Computed values

Within r2SCAN+rVV10, monoclinic C7H6N4Zn (space group C2/c) is found to have an isochoric heat capacity (50 K) of 34 J/(mol K), an isochoric heat capacity (100 K) of 72 J/(mol K), an isochoric heat capacity (200 K) of 122 J/(mol K), an isochoric heat capacity (298 K) of 171 J/(mol K), an isochoric heat capacity (600 K) of 286 J/(mol K) and an isochoric heat capacity (1000 K) of 358 J/(mol K).
rhombohedral Sc3PuS4 (space group R-3m) was studied in r2SCAN, where its energy above hull equals 13 meV/atom, its cohesive energy equals 5.52 eV/atom, its states at Fermi level equals 0.70 per eV per atom, its unenhanced Sommerfeld coefficient equals 13.20 mJ/(mol K²), its density equals 5.60 g/cm³ and its formation energy with spin-orbit coupling equals -2.112 eV/atom.
Within r2SCAN, tetragonal TiNbSn (space group I4/mmm) is found to have an energy above hull of 40 meV/atom, a cohesive energy of 5.08 eV/atom, a states at Fermi level of 0.59 per eV per atom, an unenhanced Sommerfeld coefficient of 4.17 mJ/(mol K²), a density of 7.36 g/cm³ and a formation energy with spin-orbit coupling of -0.291 eV/atom.
Within r2SCAN, ε-copper(I) antimonide (Cu3Sb) is found to have an isochoric heat capacity (50 K) of 44.0 J/(mol K), an isochoric heat capacity (100 K) of 77.2 J/(mol K), an isochoric heat capacity (200 K) of 93.2 J/(mol K), an isochoric heat capacity (298 K) of 96.8 J/(mol K), an isochoric heat capacity (600 K) of 99.2 J/(mol K) and an isochoric heat capacity (1000 K) of 99.6 J/(mol K). When Cu3Sb (phase not stated) is measured, the heat capacity is 100 J/(mol K) (290 to 373 K, mean over 17-100 C).